{"compound": "Al7N8Sc", "space_group": "Cm, No. 8", "method": "r²SCAN", "electron-phonon contribution to the band gap temperature coefficient at 300 K (fixed lattice) [meV/K]": -0.56, "fixed-lattice el-ph contribution to ΔE_g(ZPR) [meV]": -427, "electron-phonon renormalization of the band gap at 300 K (fixed lattice) [meV]": -510}
{"compound": "Sc3Zn4Zr", "space_group": "P4/mmm, No. 123", "method": "r²SCAN", "remark": "metallic, and in good metals electrons carry most of the heat", "bulk/shear modulus ratio": 1.78, "longitudinal speed of sound [km/s]": 5.33, "transverse elastic wave velocity v_t [km/s]": 3.02, "Debye sound velocity v_D [km/s]": 3.36, "Debye characteristic temperature [K]": 379, "minimal lattice thermal conductivity (k_min) [W/mK]": 0.91}
{"compound": "PdPtZr4", "space_group": "Cmmm, No. 65", "method": "r²SCAN", "electronic density of states N(E_F) with SO coupling [per eV per atom]": 0.49}
{"compound": "CoFeHf2In2Ir2", "space_group": "P-4m2, No. 115", "method": "r²SCAN", "ΔE_f [eV atom⁻¹]": -0.50}
{"compound": "Fe4Hf5In", "space_group": "P4/mmm, No. 123", "method": "r²SCAN", "plasma frequency ω_p [eV]": 2.86, "v_F,rms [×10⁵ m/s]": 3.36, "ρ_0λ product [×10⁻¹⁶ Ω m²]": 22.1, "ω_p,min [eV]": 2.38, "largest principal value of ω_p [eV]": 3.07, "ρ × λ (best axis) [×10⁻¹⁶ Ω m²]": 19.1}
{"compound": "Ca2Hf3O8", "space_group": "C2/m", "system": "(100) surface, 15.7 Å film", "method": "HSEsol", "surface electron affinity (EA) [eV]": 0.58}
{"compound": "AsTiZr", "space_group": "I4/mmm, No. 139", "method": "r²SCAN", "crystallographic density D_x [g/cm3]": 6.69, "energy relative to competing phases [meV per atom]": -85, "cohesion energy [eV atom⁻¹]": 5.51, "total density of states (TDOS) at E_F [per eV per atom]": 0.46}
{"compound": "HgMgP4Si2", "space_group": "I-4, No. 82", "system": "O interstitial defect (O_i)", "method": "r2SCAN, against HSE06's band edges", "acceptor ionisation energy (E_A − E_V) [eV]": 1.87, "deepest defect transition level, from the nearer of the VBM and CBM [eV]": 0.33}
{"compound": "Cs2H6Pt", "space_group": "Fm-3m, No. 225", "method": "r²SCAN", "electron Fröhlich coupling constant": 5.65, "Fröhlich coupling constant α for holes": 10.0, "average ħω_LO [meV]": 20}
{"compound": "Al2Ga4Sc3", "space_group": "C2/m, No. 12", "method": "r²SCAN", "stiffness matrix element C44 [GPa]": 76.4, "stiffness matrix element C55 [GPa]": 49.3, "stiffness matrix element C66 [GPa]": 74.2, "stiffness matrix element C15 [GPa]": -10.3, "stiffness matrix element C25 [GPa]": -2.1, "stiffness matrix element C35 [GPa]": -22.3}
{"compound": "BaBiF6", "space_group": "R-3m, No. 166", "method": "r²SCAN", "n-type DOS effective mass [m_e]": 1.9, "CB effective density of states at 300 K [cm⁻³]": 6.7e+19, "hole effective mass m_h* [m_e]": 3.8, "hole density-of-states effective mass [m_e]": 8.3, "effective density of states in the valence band at 300 K [cm⁻³]": 6e+20, "energy separation to the next valence band of the same spin [eV]": 2.11}
{"compound": "Cs2O11Ti5", "space_group": "C2/m, No. 12", "method": "r²SCAN", "number of 5p electrons per cesium atom in filled states": 5.9, "centre of gravity of the occupied Cs 5p states with respect to the top of the valence band [eV]": -6.35, "number of 3d electrons per titanium atom in filled states": 2.0, "centre of gravity of the occupied Ti 3d states with respect to the top of the valence band [eV]": -2.68, "number of 2p electrons per oxygen atom in filled states": 4.9, "centre of gravity of the occupied O 2p states with respect to the top of the valence band [eV]": -1.94}
{"compound": "C2CaN2S2", "space_group": "C2/c, No. 15", "system": "(001) slab", "method": "r²SCAN", "surface energy [J/m²]": 0.20}
{"compound": "RbRhNpSe3", "space_group": "P21/m", "method": "r2SCAN+rVV10", "nearest-neighbour Rh–Se distance [Å]": 2.45, "nearest-neighbour Np–Se distance [Å]": 2.84, "nearest-neighbour Rb–Se distance [Å]": 3.42}
{"compound": "Ti2Ni", "space_group": "I4/mmm", "system": "+2.4% biaxial strain in the (001) plane, other dimensions held", "method": "EAM (force field)", "remark": "without LO-TO splitting", "highest optical phonon frequency at Γ [cm^-1]": 250}
{"compound": "B1 NY", "method": "r²SCAN", "DOS effective mass of electrons m_de [m_e]": 0.65, "hole density-of-states effective mass [m_e]": 1.29, "minimum directional electron effective mass [m_e]": 0.23, "effective electron mass m_n* in the direction of largest mass [m_e]": 0.23, "splitting between the spin-up and spin-down conduction band minima [eV]": 0.00, "minimum energy spacing between the highest and second-highest valence bands near the band edge [eV]": 0.00}
{"compound": "K2O6PbRh2", "space_group": "C2/m, No. 12", "method": "r²SCAN", "number of 3p electrons per potassium atom in filled states": 5.9, "centre of gravity of the occupied K 3p states with respect to the top of the valence band [eV]": -13.46, "number of 6s electrons per lead atom in filled states": 1.2, "centre of gravity of the occupied Pb 6s states with respect to the top of the valence band [eV]": -6.93, "number of 6p electrons per lead atom in filled states": 0.9, "centre of gravity of the occupied Pb 6p states with respect to the top of the valence band [eV]": -4.77}
{"compound": "Ga4Sr", "space_group": "I4/mmm, No. 139", "method": "r²SCAN", "K_0 [GPa]": 58}
{"compound": "C5LuW3Zr", "space_group": "Pmn21, No. 31", "method": "r²SCAN", "ΔE_f [eV atom⁻¹]": -0.36}
{"compound": "Zr3BN", "space_group": "Cmcm", "method": "r²SCAN", "CIE L*": 75, "redness (a*)": -2, "CIE 1976 b* coordinate": 0.00, "CIELAB chroma C*": 2}
{"compound": "Ba4CaCu2Cr4F28", "space_group": "C2", "method": "r2SCAN+U", "K_0 [GPa]": 49}
{"compound": "BaInNi2", "space_group": "P63/mmc, No. 194", "method": "r²SCAN", "interband part of Im ε(ω) at a photon energy of 0.5 eV": 39, "interband part of Im ε(ω) at a photon energy of 0.75 eV": 16, "interband part of Im ε(ω) at a photon energy of 1 eV": 10, "interband part of Im ε(ω) at a photon energy of 1.25 eV": 12, "interband part of Im ε(ω) at a photon energy of 1.5 eV": 16, "interband part of Im ε(ω) at a photon energy of 2 eV": 12}
{"compound": "HfN3W2", "space_group": "R32, No. 155", "method": "PET-MAD-S 1.6 (machine-learned potential)", "lowest q = 0 optical phonon frequency ν_opt (minus sign if imaginary) [cm^-1]": 134.0}
{"compound": "Rb2ZrAt6", "space_group": "Fm-3m", "method": "r2SCAN+rVV10", "E_above_hull [meV per atom]": 0.0, "crystallographic density D_x [g/cm3]": 6.17, "DFT+SOC formation energy [eV atom⁻¹]": -1.020}
{"compound": "Bi6WO12", "space_group": "R-3", "system": "N on O's site, site 18f at 0.04 0.17 0.88", "method": "r2SCAN+rVV10 with HSE06 band edges", "ZPL (e⁻ capture at q = 0) [eV]": 2.69, "lattice reorganization energy λ (e⁻ capture, initial q = 0) [eV]": 1.03, "avg. phonon energy (e⁻ capture at q = 0) [meV]": 43, "Huang–Rhys factor (lower bound) for electron capture in the 0 charge state": 23.8, "classical barrier for nonradiative electron capture in the 0 charge state [eV]": 0.67, "emission peak energy for radiative electron capture in charge state 0 [eV]": 1.66}
{"compound": "Al7Au3Er", "space_group": "R-3c, No. 167", "method": "r²SCAN", "relative change in cell parameter a (%) for a relative volume change of 1%": 0.37, "Δc/c (%) per 1% ΔV/V": 0.25}
{"compound": "CoMn3O8", "space_group": "R-3m, No. 166", "method": "r2SCAN+U+rVV10", "modulus of rigidity (G) [GPa]": 51.6, "Young's modulus of elasticity [GPa]": 127, "lateral contraction ratio ν": 0.23, "crystallographic density D_x [g/cm3]": 4.71, "inverse volume compressibility [GPa]": 46.3, "universal anisotropy": 12}
{"compound": "Ge3Sc2Zn6", "space_group": "P-62m, No. 189", "method": "r²SCAN", "unscreened free-carrier plasma energy ħω_p [eV]": 2.24, "minimum Drude plasma frequency over polarization directions [eV]": 2.09, "lowest plasmon frequency [eV]": 14.87, "total solar absorptance of an opaque surface [%]": 42, "daylight transmittance of a 10 nm film [%]": 11, "spectral extent of optical hyperbolicity [eV]": 0.00}
{"compound": "Br6CdSbTl", "space_group": "P312, No. 149", "system": "(11-20) slab, 14.3 Å thick film", "method": "HSE06", "calculated smallest valence-to-conduction band gap at the same k-point [eV]": 3.751}
{"compound": "Sr2Pd3PtGa4", "space_group": "P-4m2", "method": "r²SCAN", "electronic density of states N(E_F) with SO coupling [per eV per atom]": 0.50}
{"compound": "LaPt3Zn2", "space_group": "P6/mmm, No. 191", "method": "r²SCAN", "ΔE_f [eV atom⁻¹]": -0.93}
{"compound": "monoclinic Ag3O4V", "method": "r2SCAN+rVV10", "crystallographic density D_x [g/cm3]": 6.45, "energy relative to competing phases [meV per atom]": -39, "cohesion energy [eV atom⁻¹]": 4.49}